Calculated properties

ordered In0.5Ga0.5P (P3m1) (uniaxial [1-100] strain of -2.25%) was studied in LDA, where its cell volume per atom equals 21.9 Å³ per atom.
Si substituting for Ge (9-fold site) in Sr2Au2Ge3 (P21/m) (1 in 12) was studied in SevenNet-l3i5 (machine-learned potential), where its substitution energy E_sub equals 0.28 eV.
Within rVV10, Ti2SiAsTe2 (P-4m2) is found to have an elastic constant C33 of 48.24 GPa, an elastic constant C44 of 16.07 GPa and a ν_VRH of 0.244.
Ni2Pt3Cu4 (C2/m) was studied in r²SCAN, where its mean Bader effective charge Q_B of Ni equals 0.29 e, its mean Bader effective charge Q_B of Pt equals -0.56 e and its mean Bader effective charge Q_B of Cu equals 0.27 e.
An As monovacancy in Cd2Si2AsP3 (C2) was studied in DD-RSH-CAM, where its (0/-1) level relative to the valence band maximum equals 0.76 eV and its (0/-1) level's depth below the conduction band minimum equals 1.17 eV.
Co4Ge5 (P21/m) was studied in r²SCAN, where its Co 3d contribution to N(E_F) in states per eV per Co atom equals 0.35, its Ge 4s contribution to N(E_F) in states per eV per Ge atom equals 0.018 and its Ge 4p contribution to N(E_F) in states per eV per Ge atom equals 0.082.
Within r2SCAN with HSE06 band edges, a Te self-interstitial in Ge(TeO3)2 (P21/c) (remark: further charges may be stable) is found to have a (0/-2) level relative to the valence band maximum of 4.85 eV and a (0/-2) level's depth below the conduction band minimum of 0.53 eV.
RaSb2Cl12 (P1) was studied in r2SCAN+rVV10, where its convex hull distance ΔE_hull equals 0.0 meV/atom, its E_coh equals 2.87 eV atom⁻¹, its density equals 3.50 g/cm3 and its ΔH_f (incl. SOC) equals -1.335 eV atom⁻¹.
MgTaF6 (C2/m) was studied in r2SCAN and HSE06 (remark: has imaginary modes), where its largest ω_LO among the polar modes equals 669 1/cm.
Within r²SCAN, Ta4NbMo (Amm2) is found to have a density of 14.38 g/cm3, a mean nearest-neighbor separation of 2.781 angstrom, a lattice parameter a of 4.664 angstrom, a lattice parameter b of 3.267 angstrom, a unit-cell edge length c of 13.83 angstrom and an average distance from Nb to its 8 nearest neighbors of 2.829 angstrom.
Within r2SCAN+rVV10, Ba5Se4S (Immm) (at 600 K) is found to have an intragrain lattice thermal conductivity along a for a grain size of 100 nm of 2.1 W m-1 K-1, a κ_L along b in a single 100 nm grain of 2.1 W m-1 K-1 and an intragrain lattice thermal conductivity along c for a grain size of 100 nm of 1.7 W m-1 K-1.
a tetragonal TiAl3 (112) contact to orthorhombic BaPdS2 (010) was studied in r2SCAN+rVV10 with HSE06 band edges (remark: this method failed a lab check: a barrier's change between two metals on one substrate), where its n-type Schottky barrier height equals 0.14 eV and its p-type Schottky barrier height equals 1.06 eV.
ordered Ba0.5Sr0.5Zn (P4/mmm) was studied in r²SCAN, where its density of electronic states at ε_F equals 0.66 per eV per atom.
Sr(OH)2·H2O (Pmc21) was studied in r2SCAN+rVV10, where its constant-volume specific heat (Cv, 298 K) equals 0.808 kJ/(kg K).
Within r2SCAN+U, orthoferrite YbFeO3 (Pnma) is found to have an occupation n_2p per O atom of 5.0 and an occupied O 2p band center relative to the valence band maximum of -2.57 eV.
Within r²SCAN, L21 ScAu2Al is found to have an average phonon frequency of the Sc atoms of 213 1/cm, an average phonon frequency of the Au atoms of 55 1/cm and an average phonon frequency of the Al atoms of 200 1/cm.